Simulation summary

Hf4Ta2CN5 in P-3m1 by DFT (r2SCAN) -> unit cell volume (12 atoms) 135.9 Å³
BaMnO2 in Cmcm by r2SCAN+rVV10 -> unit cell volume (Z = 4) 260.6 Å³